Crystal, Space group, System, Method, Remark, Result
Sc2InAlN4, P2/m, -, HSE06, -, calculated bandgap 2.58 eV
MgZn2O3, Imm2, -, r2SCAN shifted to the HSE06 gap, -, photon energy at which the direct absorption coefficient reaches 1 μm⁻¹ 3.26 eV; calculated onset–gap separation (E_onset − E_gap) 0.05 eV; photon energy at which the direct absorption coefficient reaches 10 μm⁻¹ 3.98 eV; direct contribution to the absorption coefficient at 589 nm 0.00 per μm; η_max of an ideal 0.5 μm thick solar cell (direct transitions only) 2.5 %
Ca3AsN, Pnma, holes, HSE06 with spin–orbit coupling, -, Seebeck coefficient at 600 K and a carrier concentration of 1e+18 cm⁻³ 542 μV/K; Seebeck coefficient at 600 K and a carrier concentration of 1e+19 cm⁻³ 348 μV/K; Seebeck coefficient at 600 K and a carrier concentration of 1e+20 cm⁻³ 177 μV/K; Seebeck coefficient at 600 K and a carrier concentration of 1e+21 cm⁻³ 65 μV/K
Cs2SrNiF6, Fm-3m, -, r2SCAN+U, -, ΔE_hull 12 meV/atom; density ρ 4.98 g cm⁻³
MgInTiCl6, Cc, -, r2SCAN+U+rVV10, -, DOS effective mass md* of the conduction band 4.0 m₀; effective density of states at the conduction band edge at 300 K 2e+20 per cm³; gap to the next-higher conduction band in the same spin channel 0.00 eV; spin splitting between the conduction band edges 0.62 eV; hole mass 8.5 m₀; density-of-states mass md* for holes 5.3 m₀
MgI2/SnSe bilayer, -, -, HSE06 with r2SCAN's spin-orbit shift, -, calculated band gap Eg of SnSe 1.51 eV; calculated band gap Eg of MgI2 4.25 eV
SrCoZnP, P4/nmm, -, r2SCAN+rVV10, -, average Bader charge of Sr 1.33 e; average Bader charge of Co 0.08 e; average Bader charge of Zn -0.44 e; average Bader charge of P -0.97 e
Si (100) covered by KCl (100), -, -, r2SCAN+rVV10 with dielectric-dependent hybrid r2SCAN band edges, this method missed its lab check, valence band offset of KCl with respect to Si -5.21 eV; conduction band offset of KCl with respect to Si 2.65 eV
NbSb2 (10-1)/NdGaO3 (110) stack, -, -, r2SCAN+rVV10, -, d_min (film–substrate) 2.05 Å; interface dipole 1.11 eV
Zr6GaN, R-3, -, PBEsol, -, density of states within about 0.2 eV of the Fermi energy 0.943 states/eV per atom
YNi4Rh, F-43m, -, r²SCAN, -, saturation magnetization 0.40 T; spin polarization at EF -66 %
AlTe, R3m, under an applied pressure of 8 GPa, rev-vdW-DF2, -, calculated smallest direct gap 2.131 eV
TlBa2BiS5, Cmc2_1, -, r2SCAN+rVV10, -, "hole mass along the a-axis 0.68 m₀; hole effective mass along [001] 0.88 m₀; b-axis hole mass mh,b 3.0 m₀"
LiNbO3-type MgTiO3, R3c, H interstitial, DD-RSH-CAM, -, ε(+/0) − Ev 4.62 eV; Ec − ε(+/0) 1.83 eV; ε(0/-) − Ev 6.07 eV; Ec − ε(0/-) 0.38 eV
V4InGeC2, P-6m2, -, r²SCAN, -, reflectance at a wavelength of 450 nm 45 %; reflectance at a wavelength of 550 nm 51 %; reflectance at a wavelength of 633 nm 53 %; reflectance at a wavelength of 650 nm 52 %
LiMgInO3, Imm2, -, r²SCAN, -, "b-axis hole mass mh,b 1.2 m₀; hole mass along the a-axis 1.9 m₀; hole effective mass along [001] 4.2 m₀"
Ba4Bi2As, C2/m, -, r2SCAN+rVV10, -, As quadrupolar coupling constant CQ (absolute value) 50.0 MHz; highest-frequency As NQR line 25.0 MHz
Cs4CeF7, C2/m, -, r2SCAN+U, -, minimum cerium–fluorine bond distance d_min 2.26 Å; minimum cesium–fluorine bond distance d_min 2.87 Å
Sn2Si2O7, P-1, -, r²SCAN, -, DOS effective mass md* of the conduction band 3.7 m₀; effective density of states at the conduction band edge at 300 K 1.8e+20 per cm³; ΔE to next CB 0.04 eV; hole mass 9.6 m₀; density-of-states mass md* for holes 9.7 m₀; effective density of states in the valence band at 300 K 7.6e+20 per cm³
Ge(TeO3)2, P2_1/c, -, r²SCAN, -, electron effective mass m* 1.70 m₀
NaBa4Sb3O12, Im-3m, Na on Ba's site, DD-RSH-CAM, further charges may be stable, ε(0/-) − Ev 1.75 eV; Ec − ε(0/-) 3.31 eV
WGe2, Pnma, -, r²SCAN, -, resistivity ρ at 300 K 36.0 μΩ·cm
CaRhO6Cl, P312, -, r²SCAN, -, lowest ω_opt(Γ) (< 0 if imaginary) 185.7 cm-1
Sr2LaWN4, Pmn2_1, -, r²SCAN, -, La quadrupolar coupling constant CQ (absolute value) 47.5 MHz; highest-frequency La NQR line 9.98 MHz; electric field gradient Vzz at W 18.4 ×10²¹ V/m²; EFG asymmetry (W) 0.24
R-3m Ca2Pt3O8(0001) on P-3m1 HfS2(0001), -, -, r2SCAN+rVV10 with HSE06 band edges, -, valence band offset of Ca2Pt3O8 with respect to HfS2 0.58 eV; conduction band offset of Ca2Pt3O8 with respect to HfS2 1.69 eV
Ca2ScMoO6, C2/m, -, r2SCAN+U, -, bulk modulus K 166 GPa
columbite-type CdNb2O6(010) slab, -, -, r2SCAN+rVV10, -, surface IP 7.65 eV
delafossite CuScO2, R-3m, "O-site Cl, under the most favorable growth conditions for the defect", r2SCAN with HSE06 band edges, further charges may be stable, formation energy with the Fermi level at midgap 2.78 eV
Bi2MgPdO6, P2_1/c, -, r²SCAN, -, non-SOC r2SCAN band gap 1.24 eV
ordered Si0.5Ge0.5, P3m1, -, r²SCAN, -, lowest ω_opt(Γ) (< 0 if imaginary) 61.81 cm-1
Hf2ZrRu, P4/mmm, -, r²SCAN, -, (ρλ)_max (worst transport axis) 15.2 ×10⁻¹⁶ Ω m²
TaRh2, Cmcm, on the lattice of TaPt2, r²SCAN, -, mean nearest-neighbor separation 2.630 Å; avg. NN distance at the Rh site (12 neighbors) 2.833 Å